r2SCAN+rVV10 run on Cs2Li2NpTe4 (C2/m, monoclinic), Mössbauer signal from 237Np nuclei finished: isomer shift against NpAl2 (Np) = 5 mm/s
r2SCAN+rVV10 run on Ba3TaP3O (Pnma, orthorhombic) finished: mean Bader charge (Ba) = 1.42 e, mean Bader charge (Ta) = 1.85 e, mean Bader charge (P) = -1.60 e, mean Bader charge (O) = -1.30 e
r2SCAN+rVV10 run on YbMg2Sb2(11-21) surface (P-3m1, trigonal), top layer Mg, then Sb finished: work function = 4.20 eV
r²SCAN run on Mg3In12Bi (P4/mmm, tetragonal) finished: width of hyperbolic range = 0.00 eV, mean interband ε2 from 800 to 2500 nm = 96
r2SCAN with HSE06 band edges run on AgAl3As2Se2 (P-4m2, tetragonal), substitutional O on the As site finished: unpaired electrons (charge +1) = 0.00, unpaired electrons (charge 0) = 1, unpaired electrons (charge -1) = 0.00
r²SCAN run on CuZnCr4S8 (F-43m), at 600 K finished: cubic forces at classical thermal displacements percent of harmonic = 25, four phonon percent of heat carrying phonons scattering = 10, tunnelling percent of conductivity = 4
r2SCAN+rVV10 with HSE06 band edges run on vertical WS2/MoSSe heterostructure of monolayers (remark: this method failed a lab check: barrier for holes) finished: hole barrier from the lower sheet into the upper = 0.244 eV
HSE06 run on titanite-type CaGe2O5 (C2/c, monoclinic), Ge vacancy, 4e Wyckoff site, (x, y, z) = (0, 0.69, 0.25) (remark: further charges may be stable) finished: transition level above valence band (+2/+1) = 1.75 eV, transition level below conduction band (+2/+1) = 2.88 eV, transition level above valence band (+1/0) = 1.95 eV, transition level below conduction band (+1/0) = 2.67 eV